Q: What does BEEF-vdW give for TiZr5N [Cm, #8]?
A: The unit cell volume (Z = 2) is 277.8 Å³ and the volume per atom is 19.84 Å³.

Q: What does HSE give for Zn2PtCa [P4/mmm, #123]?
A: The unit cell volume is 73.93 Å³ and the number of atoms in the cell is 4.